Al2Si2O7 (space group P21/c), neutral O-site vacancy (V_{O}) (site 3 of 4), 44-atom simulation cell
functional: r²SCANh
computed max. energy gap near E_F: 6.158 eV
computed energy gap between occupied and unoccupied states: 6.158 eV

Mg2CdZn3Te6 (space group P1), In substituting for Mg (site 2 of 2), 1 in 4
functional: HSE06 hybrid DFT
computed max. energy gap near E_F: 1.300 eV
computed energy gap between occupied and unoccupied states: 0.000 eV